Computed values

Compound & Symmetry & Method & Result & measured \\
\hline
TiHfAsP & P-6m2 & r²SCAN & distance to the convex hull 6 meV atom⁻¹; E_coh 5.61 eV per atom; total density of states (TDOS) at E_F 0.31 per eV per atom; Sommerfeld constant without mass enhancement 2.96 mJ/(mol K²); D_calc 7.88 g/cm³; ΔE_f with SOC -1.288 eV per atom & - \\
V2RhSrO8 & P-3m1 & r²SCAN & distance to the convex hull 92 meV atom⁻¹; E_coh 5.54 eV per atom; total density of states (TDOS) at E_F 0.36 per eV per atom; Sommerfeld constant without mass enhancement 10.1 mJ/(mol K²); D_calc 3.98 g/cm³ & - \\
Al3Ir2Sr & Cmcm & r²SCAN & distance to the convex hull 4 meV atom⁻¹; E_coh 5.29 eV per atom; total density of states (TDOS) at E_F 0.37 per eV per atom; Sommerfeld constant without mass enhancement 5.28 mJ/(mol K²); D_calc 8.07 g/cm³; ΔE_f with SOC -0.806 eV per atom & - \\
Th6Mn23-type Fe23Lu6 & Fm-3m & r²SCAN & distance to the convex hull 0.0 meV atom⁻¹; E_coh 4.67 eV per atom; total density of states (TDOS) at E_F 0.33 per eV per atom; Sommerfeld constant without mass enhancement 22.6 mJ/(mol K²); D_calc 9.12 g/cm³ & - \\
Rb3Cu2MnBr8 & P-3m1 & r2SCAN+U+rVV10 & distance to the convex hull 52 meV atom⁻¹; total density of states (TDOS) at E_F 0.32 per eV per atom; Sommerfeld constant without mass enhancement 10.6 mJ/(mol K²); D_calc 4.06 g/cm³ & - \\
Ca3Al2Ge4 & C2/m & r²SCAN & distance to the convex hull 28 meV atom⁻¹; E_coh 3.79 eV per atom; total density of states (TDOS) at E_F 0.02 per eV per atom; Sommerfeld constant without mass enhancement 0.45 mJ/(mol K²); D_calc 3.87 g/cm³ & - \\
Pd3YBa2Sb4 & P-4m2 & r2SCAN+rVV10 & distance to the convex hull 77 meV atom⁻¹; E_coh 4.31 eV per atom; total density of states (TDOS) at E_F 0.35 per eV per atom; Sommerfeld constant without mass enhancement 8.3 mJ/(mol K²); D_calc 7.40 g/cm³; ΔE_f with SOC -0.976 eV per atom & - \\
Ga5FeTi & P4/mmm & r²SCAN & distance to the convex hull 30 meV atom⁻¹; E_coh 3.61 eV per atom; total density of states (TDOS) at E_F 0.35 per eV per atom; Sommerfeld constant without mass enhancement 5.81 mJ/(mol K²); D_calc 7.04 g/cm³ & - \\
La6CuGa5 & Cmmm & r²SCAN & distance to the convex hull 83 meV atom⁻¹; E_coh 4.00 eV per atom; total density of states (TDOS) at E_F 0.88 per eV per atom; Sommerfeld constant without mass enhancement 24.8 mJ/(mol K²); D_calc 6.48 g/cm³ & - \\
orthorhombic Al6Mn & - & r²SCAN & distance to the convex hull 16 meV atom⁻¹; E_coh 3.66 eV per atom; total density of states (TDOS) at E_F 0.30 per eV per atom; Sommerfeld constant without mass enhancement 4.90 mJ/(mol K²); D_calc 3.39 g/cm³ & density = 3.27 g/cm³ (single crystal, contains slight Zn, Zn0.03Mn0.96Al6) \\
La6ZnSi2 & Immm & r²SCAN & distance to the convex hull 30 meV atom⁻¹; E_coh 4.27 eV per atom; total density of states (TDOS) at E_F 0.79 per eV per atom; Sommerfeld constant without mass enhancement 16.65 mJ/(mol K²); D_calc 5.80 g/cm³ & - \\
PtCoMo3N & P2_13 & r²SCAN & distance to the convex hull 0.0 meV atom⁻¹; E_coh 5.67 eV per atom; total density of states (TDOS) at E_F 0.72 per eV per atom; Sommerfeld constant without mass enhancement 10.20 mJ/(mol K²); D_calc 12.03 g/cm³; ΔE_f with SOC -0.325 eV per atom & - \\